Computed values

According to PET-MAD-S 1.6+D3(BJ) (machine-learned potential), Cd4MgSe2Te3 in R3m has a conventional cell volume (hexagonal axes) of 949.8 Å³ and a number of atoms in the cell of 30.
According to PBEsol, Cu6IrPt in P4/mmm has a volume of the unit cell of 97.66 Å³ and a number of atoms in the cell of 8.
At the EAM (force field) level, AgCu2Pt in P4mm (remark: doubtful: it relaxed to a cell whose proportions differ from the given one's by over 8%) shows a volume of the conventional unit cell of 54.96 Å³ and a number of atoms in the cell of 4.
According to r2SCAN, Cu2Li2O3 in C2/m has a unit cell volume of 134.0 Å³ and a number of formula units Z of 2.
According to EAM (force field), Cu in Fm-3m has a conventional cell volume (4 atoms) of 47.24 Å³.
At the r2SCAN level, Mg2NiO4 in Cmmm shows a volume of the conventional unit cell (Z = 2) of 139.2 Å³.
According to PET-OMAD-S (machine-learned potential), AlNaSe4Zn2 in Ama2 has a unit cell volume of 780.7 Å³ and a number of formula units Z of 4.
According to r²SCAN+U, CsFeO8Ru2 in C2/m has a volume of the unit cell of 415.9 Å³, a number of formula units Z of 2 and a volume per atom of 17.33 Å³.